First-principles data

formula & symmetry & system & functional & energy in RPBE above the mixture of its competing phases [meV per atom] \\
\hline
CoFe4Nb2Zr & R3m & compare: mixture & RPBE against the same mixture relaxed again & 5 \\
Mo6NdTe8 & R-3 & compare: mixture & RPBE against the same mixture & 65 \\